DFT results

According to r2SCAN+U, LiLuCu2F8 in I422 has an average Bader charge of Li of 0.94 e, an average Bader charge of Lu of 2.38 e, an average Bader charge of Cu of 1.43 e and an average Bader charge of F of -0.77 e.
According to r2SCAN+rVV10 and r2SCAN, AgC12N2H8Cl in C2 has a valence-band Fröhlich constant of 2.57, an E<sub>bind</sub> of the hole polaron of 48 meV, a polaron mass for holes of 3.4 m_0 and an averaged LO-phonon energy E<sub>LO</sub> of 19 meV.
At the PBEsol level, the (100) face of MgMnSi in P4/nmm (3.8 Å thick film) shows an average nearest-neighbor distance ⟨d<sub>NN</sub>⟩ of 2.449 angstrom, a vertical distance between the film's topmost and bottommost nuclei of 2.117 angstrom and a minimum nearest-neighbour distance of 2.329 angstrom.
At the r2SCAN level, Pd2GeO6 in Pnnm shows a B/G of 1.87, a speed of sound (longitudinal) of 6.77 km/s, a transverse sound velocity of 3.78 km/s, a mean sound velocity v<sub>m</sub> of 4.21 km/s, a Debye temperature (Θ<sub>D</sub>) of 574 K and a minimum lattice contribution to the thermal conductivity of 1.7 W m-1 K-1.
According to r2SCAN+rVV10 with HSE06 band edges, Fm-3m TaC(100) on R-3m Ge4As2Te7(0001) (remark: this method failed a lab check: a barrier's change between two metals on one substrate) has a hole Schottky barrier of 0.23 eV.
According to r2SCAN+DMFT at 600 K with a fixed double counting, paramagnetic, L21 Co<sub>2</sub>ZnGe has a calculated paramagnetic-phase band gap from dynamical mean-field theory of 0.0 eV, a DMFT mass enhancement 1/Z of 1.48, a DMFT electronic specific heat coefficient per formula unit of 7.5 mJ/(mol K²), an instantaneous local moment (DFT+DMFT) of 1.331 Bohr magnetons and a DMFT persistent local moment of 0.20 Bohr magnetons.
At the r2SCAN level, gamma-tritin tetranitride (remark: doubtful) shows an average volume per atom of 13.2 Å³ per atom.
According to r2SCAN+rVV10, BeAl<sub>2</sub>SnAs<sub>4</sub> in I-4 has an average volume per atom of 22.4 Å³ per atom.